DFT results

Task: estimate the r²SCAN + SOC result for orthorhombic silicon diphosphide (Pbam, no. 55).
Answer: undoped conductivity over relaxation time (900 K) 0.0026 ×10¹⁸ per Ω m s

Task: estimate the r²SCAN + SOC result for monoclinic silver antimony sulfide (C2/c, no. 15).
Answer: undoped conductivity over relaxation time (best conducting, 900 K) 0.0010 ×10¹⁸ per Ω m s, undoped conductivity over relaxation time (second, 900 K) 0.00099 ×10¹⁸ per Ω m s and undoped conductivity over relaxation time (third, 900 K) 0.00023 ×10¹⁸ per Ω m s

Q: What does r²SCAN + SOC give for BeSnAsP (I212121) (remark: The undoped crystal's own electrons and holes change the coefficient by 10 μV/K or more up to 10¹⁸ per cm³ at 900 K, and the second set's often at heavier doping and lower temperature too. Those values hang on the gap, and on giving electrons and holes the same relaxation time. r2SCAN usually makes a gap too narrow. HSE06 gives these bands a gap of 1.33 eV)?
A: The undoped conductivity over relaxation time (600 K) is 0.00043 ×10¹⁸ per Ω m s and the undoped conductivity over relaxation time (900 K) is 0.020 ×10¹⁸ per Ω m s.

Task: estimate the r²SCAN + SOC result for Ag<sub>2</sub>GeTe<sub>3</sub> (Cmc2<sub>1</sub>, no. 36) (remark: The undoped crystal's own electrons and holes change the coefficient by 10 μV/K or more up to 10¹⁸ per cm³ at 300 K, up to 10¹⁹ at 600 K and up to 10²⁰ at 900 K, and the second set's often at heavier doping and lower temperature too. Those values, of which some even have their sign reversed, hang on the gap, and on giving electrons and holes the same relaxation time. r2SCAN usually makes a gap too narrow. HSE06 gives these bands a gap of 0.44 eV).
Answer: undoped conductivity over relaxation time (a, 300 K) 0.042 ×10¹⁸ per Ω m s, undoped conductivity over relaxation time (a, 600 K) 0.39 ×10¹⁸ per Ω m s, undoped conductivity over relaxation time (a, 900 K) 1.3 ×10¹⁸ per Ω m s, undoped conductivity over relaxation time (b, 300 K) 0.046 ×10¹⁸ per Ω m s, undoped conductivity over relaxation time (b, 600 K) 0.48 ×10¹⁸ per Ω m s and undoped conductivity over relaxation time (b, 900 K) 1.8 ×10¹⁸ per Ω m s

Task: estimate the r²SCAN + SOC result for Hg<sub>2</sub>ZnS<sub>3</sub> (P3m1, no. 156) (remark: The undoped crystal's own electrons and holes change the coefficient by 10 μV/K or more up to 10¹⁹ per cm³ at 600 K and up to 10¹⁹ at 900 K, and the second set's often at heavier doping and lower temperature too. Those values, of which some even have their sign reversed, hang on the gap, and on giving electrons and holes the same relaxation time. r2SCAN usually makes a gap too narrow. HSE06 gives these bands a gap of 0.97 eV).
Answer: undoped conductivity over relaxation time (a, 300 K) 0.0021 ×10¹⁸ per Ω m s, undoped conductivity over relaxation time (a, 600 K) 0.16 ×10¹⁸ per Ω m s, undoped conductivity over relaxation time (a, 900 K) 0.78 ×10¹⁸ per Ω m s, undoped conductivity over relaxation time (c, 300 K) 0.0016 ×10¹⁸ per Ω m s, undoped conductivity over relaxation time (c, 600 K) 0.13 ×10¹⁸ per Ω m s and undoped conductivity over relaxation time (c, 900 K) 0.64 ×10¹⁸ per Ω m s

Q: What does r²SCAN + SOC give for Au2HfTe3 (C2/m) (remark: The undoped crystal's own electrons and holes change the coefficient by 10 μV/K or more up to 10¹⁹ per cm³ at 600 K and up to 10²⁰ at 900 K, and the second set's often at heavier doping and lower temperature too. Those values, of which some even have their sign reversed, hang on the gap, and on giving electrons and holes the same relaxation time. r2SCAN usually makes a gap too narrow. HSE06 gives these bands a gap of 0.71 eV)?
A: The undoped conductivity over relaxation time (best conducting, 300 K) is 0.0020 ×10¹⁸ per Ω m s, the undoped conductivity over relaxation time (best conducting, 600 K) is 0.33 ×10¹⁸ per Ω m s, the undoped conductivity over relaxation time (best conducting, 900 K) is 2.2 ×10¹⁸ per Ω m s, the undoped conductivity over relaxation time (second, 300 K) is 0.0010 ×10¹⁸ per Ω m s, the undoped conductivity over relaxation time (second, 600 K) is 0.18 ×10¹⁸ per Ω m s and the undoped conductivity over relaxation time (second, 900 K) is 1.2 ×10¹⁸ per Ω m s.

Q: What does r²SCAN + SOC give for Ga2TeSe2 (I41md)?
A: The undoped conductivity over relaxation time (900 K) is 6.3e-05 ×10¹⁸ per Ω m s.

Task: estimate the HSE06 + SOC result for half-Heusler ZrNiGe (F-43m, no. 216).
Answer: undoped conductivity over relaxation time (600 K) 0.0055 ×10¹⁸ per Ω m s and undoped conductivity over relaxation time (900 K) 0.14 ×10¹⁸ per Ω m s

Q: What does HSE06 give for KSmTe<sub>2</sub> (R-3m, no. 166)?
A: The undoped conductivity over relaxation time (900 K) is 0.00011 ×10¹⁸ per Ω m s.

Q: What does HSE06 + SOC give for SrYCuTe₂S (Cmcm, No. 63)?
A: The undoped conductivity over relaxation time (a, 600 K) is 0.00022 ×10¹⁸ per Ω m s, the undoped conductivity over relaxation time (a, 900 K) is 0.013 ×10¹⁸ per Ω m s, the undoped conductivity over relaxation time (b, 600 K) is 0.00012 ×10¹⁸ per Ω m s, the undoped conductivity over relaxation time (b, 900 K) is 0.0067 ×10¹⁸ per Ω m s, the undoped conductivity over relaxation time (c, 600 K) is 5.4e-05 ×10¹⁸ per Ω m s and the undoped conductivity over relaxation time (c, 900 K) is 0.0029 ×10¹⁸ per Ω m s.

Task: estimate the r²SCAN + SOC result for BaLa2TiN4 (Cmcm) (remark: The undoped crystal's own electrons and holes change the coefficient by 10 μV/K or more up to 10¹⁸ per cm³ at 900 K, and the second set's often at heavier doping and lower temperature too. Those values hang on the gap, and on giving electrons and holes the same relaxation time. r2SCAN usually makes a gap too narrow. HSE06 gives these bands a gap of 1.95 eV).
Answer: undoped conductivity over relaxation time (900 K) 0.0047 ×10¹⁸ per Ω m s

Q: What does r²SCAN + SOC give for Cu<sub>2</sub>GaAlS<sub>4</sub> (I-4, no. 82)?
A: The undoped conductivity over relaxation time (a, 900 K) is 0.00017 ×10¹⁸ per Ω m s and the undoped conductivity over relaxation time (c, 900 K) is 0.00017 ×10¹⁸ per Ω m s.

Q: What does r²SCAN + SOC give for MgCd4Se5 (R3m)?
A: The undoped conductivity over relaxation time (900 K) is 0.0025 ×10¹⁸ per Ω m s.

Task: estimate the r²SCAN + SOC result for hexagonal Rb<sub>3</sub>Bi (remark: The undoped crystal's own electrons and holes change the coefficient by 10 μV/K or more up to 10²⁰ per cm³ at 300 K, up to 10²¹ at 600 K and up to 10²¹ at 900 K, and the second set's often at heavier doping and lower temperature too. Those values, of which some even have their sign reversed, hang on the overlap, and on giving electrons and holes the same relaxation time. r2SCAN can close a real gap. HSE06 gives these bands no gap).
Answer: undoped conductivity over relaxation time (300 K) 1.6 ×10¹⁸ per Ω m s, undoped conductivity over relaxation time (600 K) 4.0 ×10¹⁸ per Ω m s and undoped conductivity over relaxation time (900 K) 6.7 ×10¹⁸ per Ω m s

Task: estimate the HSE06 + SOC result for MgNb<sub>4</sub>O<sub>10</sub> (P1, no. 1).
Answer: undoped conductivity over relaxation time (best conducting, 600 K) 0.00012 ×10¹⁸ per Ω m s, undoped conductivity over relaxation time (best conducting, 900 K) 0.010 ×10¹⁸ per Ω m s, undoped conductivity over relaxation time (second, 600 K) 0.00010 ×10¹⁸ per Ω m s, undoped conductivity over relaxation time (second, 900 K) 0.010 ×10¹⁸ per Ω m s, undoped conductivity over relaxation time (third, 600 K) 1.3e-05 ×10¹⁸ per Ω m s and undoped conductivity over relaxation time (third, 900 K) 0.0011 ×10¹⁸ per Ω m s

Q: What does r²SCAN + SOC give for SrWON2 (P1) (remark: The undoped crystal's own electrons and holes change the coefficient by 10 μV/K or more up to 10¹⁹ per cm³ at 900 K, and the second set's often at heavier doping and lower temperature too. Those values hang on the gap, and on giving electrons and holes the same relaxation time. r2SCAN usually makes a gap too narrow. HSE06 gives these bands a gap of 1.41 eV)?
A: The undoped conductivity over relaxation time (best conducting, 600 K) is 0.0048 ×10¹⁸ per Ω m s, the undoped conductivity over relaxation time (best conducting, 900 K) is 0.13 ×10¹⁸ per Ω m s, the undoped conductivity over relaxation time (second, 600 K) is 0.0033 ×10¹⁸ per Ω m s, the undoped conductivity over relaxation time (second, 900 K) is 0.083 ×10¹⁸ per Ω m s, the undoped conductivity over relaxation time (third, 600 K) is 0.0017 ×10¹⁸ per Ω m s and the undoped conductivity over relaxation time (third, 900 K) is 0.042 ×10¹⁸ per Ω m s.

Q: What does r²SCAN + SOC give for Ag<sub>2</sub>SO<sub>4</sub> (silver sulfate) (I-42m, no. 121)?
A: The undoped conductivity over relaxation time (900 K) is 0.0014 ×10¹⁸ per Ω m s.

Q: What does r²SCAN + SOC give for cinnabar-type mercury selenide (remark: The undoped crystal's own electrons and holes change the coefficient by 10 μV/K or more up to 10¹⁸ per cm³ at 900 K, and the second set's often at heavier doping and lower temperature too. Those values hang on the gap, and on giving electrons and holes the same relaxation time. r2SCAN usually makes a gap too narrow. HSE06 gives these bands a gap of 1.40 eV)?
A: The undoped conductivity over relaxation time (a, 600 K) is 0.00036 ×10¹⁸ per Ω m s, the undoped conductivity over relaxation time (a, 900 K) is 0.018 ×10¹⁸ per Ω m s, the undoped conductivity over relaxation time (c, 600 K) is 0.00046 ×10¹⁸ per Ω m s and the undoped conductivity over relaxation time (c, 900 K) is 0.022 ×10¹⁸ per Ω m s.

Task: estimate the r²SCAN + SOC result for BaLaAuTe2Se (Cmcm) (remark: The undoped crystal's own electrons and holes change the coefficient by 10 μV/K or more up to 10¹⁸ per cm³ at 900 K, and the second set's often at heavier doping and lower temperature too. Those values hang on the gap, and on giving electrons and holes the same relaxation time. r2SCAN usually makes a gap too narrow. HSE06 gives these bands a gap of 1.31 eV).
Answer: undoped conductivity over relaxation time (a, 600 K) 0.00015 ×10¹⁸ per Ω m s, undoped conductivity over relaxation time (a, 900 K) 0.010 ×10¹⁸ per Ω m s, undoped conductivity over relaxation time (b, 600 K) 8.4e-05 ×10¹⁸ per Ω m s, undoped conductivity over relaxation time (b, 900 K) 0.0056 ×10¹⁸ per Ω m s, undoped conductivity over relaxation time (c, 600 K) 5.4e-05 ×10¹⁸ per Ω m s and undoped conductivity over relaxation time (c, 900 K) 0.0035 ×10¹⁸ per Ω m s

Q: What does HSE06 + SOC give for ZrTe<sub>5</sub> (zirconium pentatelluride) (Cmcm, no. 63)?
A: The undoped conductivity over relaxation time (300 K) is 0.68 ×10¹⁸ per Ω m s, the undoped conductivity over relaxation time (600 K) is 4.3 ×10¹⁸ per Ω m s and the undoped conductivity over relaxation time (900 K) is 12 ×10¹⁸ per Ω m s.

Q: What does HSE06 + SOC give for AgIn<sub>3</sub>Sb<sub>2</sub>Te<sub>2</sub> (P-4m2, no. 115)?
A: The undoped conductivity over relaxation time (a, 300 K) is 0.0047 ×10¹⁸ per Ω m s, the undoped conductivity over relaxation time (a, 600 K) is 0.16 ×10¹⁸ per Ω m s, the undoped conductivity over relaxation time (a, 900 K) is 0.64 ×10¹⁸ per Ω m s, the undoped conductivity over relaxation time (c, 300 K) is 0.0044 ×10¹⁸ per Ω m s, the undoped conductivity over relaxation time (c, 600 K) is 0.15 ×10¹⁸ per Ω m s and the undoped conductivity over relaxation time (c, 900 K) is 0.59 ×10¹⁸ per Ω m s.

Task: estimate the HSE06 + SOC result for HfSiTe (P4/nmm).
Answer: undoped conductivity over relaxation time (300 K) 280 ×10¹⁸ per Ω m s, undoped conductivity over relaxation time (600 K) 280 ×10¹⁸ per Ω m s and undoped conductivity over relaxation time (900 K) 270 ×10¹⁸ per Ω m s

Q: What does r²SCAN + SOC give for Hg<sub>2</sub>Ge<sub>2</sub>AsP<sub>3</sub> (C2, no. 5) (remark: The undoped crystal's own electrons and holes change the coefficient by 10 μV/K or more up to 10¹⁸ per cm³ at 300 K, up to 10¹⁹ at 600 K and up to 10¹⁹ at 900 K, and the second set's often at heavier doping and lower temperature too. Those values, of which some even have their sign reversed, hang on the gap, and on giving electrons and holes the same relaxation time. r2SCAN usually makes a gap too narrow. HSE06 gives these bands a gap of 0.49 eV)?
A: The undoped conductivity over relaxation time (third, 300 K) is 0.069 ×10¹⁸ per Ω m s, the undoped conductivity over relaxation time (third, 600 K) is 0.45 ×10¹⁸ per Ω m s and the undoped conductivity over relaxation time (third, 900 K) is 1.1 ×10¹⁸ per Ω m s.

Task: estimate the HSE06 + SOC result for BaCaSi (Pnma, no. 62).
Answer: undoped conductivity over relaxation time (a, 600 K) 0.0067 ×10¹⁸ per Ω m s, undoped conductivity over relaxation time (a, 900 K) 0.10 ×10¹⁸ per Ω m s, undoped conductivity over relaxation time (b, 600 K) 0.016 ×10¹⁸ per Ω m s, undoped conductivity over relaxation time (b, 900 K) 0.25 ×10¹⁸ per Ω m s, undoped conductivity over relaxation time (c, 600 K) 0.0067 ×10¹⁸ per Ω m s and undoped conductivity over relaxation time (c, 900 K) 0.10 ×10¹⁸ per Ω m s

Q: What does r²SCAN + SOC give for ordered AlSb<sub>0.5</sub>P<sub>0.5</sub> (P-4m2, no. 115) (remark: The undoped crystal's own electrons and holes change the coefficient by 10 μV/K or more up to 10¹⁸ per cm³ at 900 K, and the second set's often at heavier doping and lower temperature too. Those values hang on the gap, and on giving electrons and holes the same relaxation time. r2SCAN usually makes a gap too narrow. HSE06 gives these bands a gap of 1.05 eV)?
A: The undoped conductivity over relaxation time (600 K) is 0.0016 ×10¹⁸ per Ω m s and the undoped conductivity over relaxation time (900 K) is 0.043 ×10¹⁸ per Ω m s.

Q: What does r²SCAN + SOC give for CaIn<sub>2</sub> (P6<sub>3</sub>/mmc, no. 194) (remark: The undoped crystal's own electrons and holes change the coefficient by 10 μV/K or more up to 10²⁰ per cm³ at 300 K, up to 10²¹ at 600 K and up to 10²¹ at 900 K, and the second set's often at heavier doping and lower temperature too. Those values, of which some even have their sign reversed, hang on the overlap, and on giving electrons and holes the same relaxation time. r2SCAN can close a real gap. HSE06 gives these bands no gap)?
A: The undoped conductivity over relaxation time (300 K) is 82 ×10¹⁸ per Ω m s, the undoped conductivity over relaxation time (600 K) is 85 ×10¹⁸ per Ω m s and the undoped conductivity over relaxation time (900 K) is 89 ×10¹⁸ per Ω m s.

Task: estimate the HSE06 + SOC result for ordered CdSe<sub>0.5</sub>S<sub>0.5</sub> (P3m1, no. 156).
Answer: undoped conductivity over relaxation time (900 K) 0.00018 ×10¹⁸ per Ω m s

Q: What does r²SCAN + SOC give for Sn<sub>3</sub>TeS<sub>8</sub> (R-3m, no. 166) (remark: The undoped crystal's own electrons and holes change the coefficient by 10 μV/K or more up to 10¹⁹ per cm³ at 600 K and up to 10¹⁹ at 900 K, and the second set's often at heavier doping and lower temperature too. Those values, of which some even have their sign reversed, hang on the gap, and on giving electrons and holes the same relaxation time. r2SCAN usually makes a gap too narrow. HSE06 gives these bands a gap of 0.96 eV)?
A: The undoped conductivity over relaxation time (a, 300 K) is 0.00012 ×10¹⁸ per Ω m s, the undoped conductivity over relaxation time (a, 600 K) is 0.068 ×10¹⁸ per Ω m s, the undoped conductivity over relaxation time (a, 900 K) is 0.67 ×10¹⁸ per Ω m s, the undoped conductivity over relaxation time (c, 300 K) is 5.6e-05 ×10¹⁸ per Ω m s, the undoped conductivity over relaxation time (c, 600 K) is 0.032 ×10¹⁸ per Ω m s and the undoped conductivity over relaxation time (c, 900 K) is 0.32 ×10¹⁸ per Ω m s.

Q: What does HSE06 + SOC give for ordered HfSe<sub>1.5</sub>S<sub>0.5</sub> (P-3m1, no. 164)?
A: The undoped conductivity over relaxation time (600 K) is 0.00025 ×10¹⁸ per Ω m s and the undoped conductivity over relaxation time (900 K) is 0.016 ×10¹⁸ per Ω m s.

Q: What does r²SCAN + SOC give for BaSrCu<sub>2</sub>Se<sub>2</sub>F<sub>2</sub> (P4mm, no. 99)?
A: The undoped conductivity over relaxation time (a, 900 K) is 0.00018 ×10¹⁸ per Ω m s and the undoped conductivity over relaxation time (c, 900 K) is 5.5e-05 ×10¹⁸ per Ω m s.

Q: What does HSE06 + SOC give for In<sub>5</sub>As<sub>3</sub>S<sub>3</sub> (Pmm2, no. 25)?
A: The undoped conductivity over relaxation time (600 K) is 0.00026 ×10¹⁸ per Ω m s and the undoped conductivity over relaxation time (900 K) is 0.010 ×10¹⁸ per Ω m s.

Q: What does r²SCAN+U + SOC give for 2H-BaNiO3 (P63/mmc)?
A: The undoped conductivity over relaxation time (a, 900 K) is 0.00011 ×10¹⁸ per Ω m s and the undoped conductivity over relaxation time (c, 900 K) is 0.00015 ×10¹⁸ per Ω m s.